Computed values

compound  space group  functional  result
PdPt3Si4  P-1, triclinic  PBEsol  volume of the conventional unit cell (Z = 2) 236.7 Å³; volume per atom 14.80 Å³
NaLi3Fe4O8  P-1, triclinic  PBE+U  cell volume 157.6 Å³; number of formula units Z 1
HfAuIn  F-43m  r2SCAN  unit cell volume 265.8 Å³; number of atoms in the cell 12; volume per atom 22.15 Å³
MgRh3B  P63/mmc  r2SCAN  unit cell volume (Z = 2) 132.3 Å³; volume per atom 13.23 Å³
Ce2Ir5B2  R-3m, rhombohedral  r2SCAN  unit cell volume (hexagonal axes, Z = 6) 821.3 Å³; volume per atom 15.21 Å³
Mg2Hg2TeSe3  Cm  PBEsol  unit-cell volume 463.0 Å³; number of atoms in the cell 16
Ti3CuP2  P-4m2, tetragonal  r2SCAN  conventional cell volume 84.42 Å³; number of atoms in the cell 6
Cu4Mo5O17  P-1, triclinic  r2SCAN  cell volume 624.5 Å³; number of formula units Z 2
MgZn4S4Se  R3m, rhombohedral  PBEsol  unit-cell volume (hexagonal axes) 615.0 Å³; number of formula units Z 3; volume per atom 20.50 Å³
Ti3Cd  P6_3/mmc, hexagonal  PET-OMAD-S (machine-learned potential)  cell volume 137.6 Å³; number of formula units Z 2; volume per atom 17.20 Å³
ZrSi4C5  P3m1  SCAN  cell volume V (Z = 1) 114.3 Å³
cubic perovskite KMnF3  -  PBEsol+U  cell volume 74.97 Å³; number of formula units Z 1
Y3ScO6  Ia-3, cubic  r2SCAN  cell volume V 1132 Å³; number of formula units Z 8; volume per atom 14.15 Å³
SrNiCoSn2  P4/nmm, tetragonal  r2SCAN  conventional cell volume (Z = 2) 206.3 Å³
Be2Si2SbAs3  Pc  r2SCAN  cell volume V 324.3 Å³; number of formula units Z 2
K3Bi2ScSe6  C2/m, monoclinic  r2SCAN+rVV10  cell volume 685.4 Å³; number of formula units Z 2; volume per atom 28.56 Å³
Y4FeAg  C2/c, monoclinic  r2SCAN  cell volume (24 atoms) 637.4 Å³
Fe2NiAl3  Pmmm, orthorhombic  r2SCAN  cell volume V 74.46 Å³; number of formula units Z 1
NbPdS2  P-6m2, hexagonal  OFR2  unit cell volume (4 atoms) 70.15 Å³; volume per atom 17.54 Å³
Pd2Ni3  C2/m, monoclinic  MACE-MPA-0 (machine-learned potential)  unit cell volume (10 atoms) 128.4 Å³
SnPb3Se4  C2/m, monoclinic  LDA  volume of the conventional unit cell (Z = 4) 895.3 Å³
RbVHSe  P4/mmm, tetragonal  r2SCAN+rVV10  unit cell volume 169.5 Å³; number of atoms in the cell 8
CaMoS2Cl  I-4m2, tetragonal  PET-OMat-S (machine-learned potential)  cell volume 245.9 Å³; number of formula units Z 2; volume per atom 24.59 Å³
TiCuAl4  P4/nmm  PBE  unit cell volume (12 atoms) 219.4 Å³